Computed values

Sc6Al2N (Fm-3m), compare: mixture; GGA-PBEsol; band gap calculated with the PBEsol functional: 0.00 eV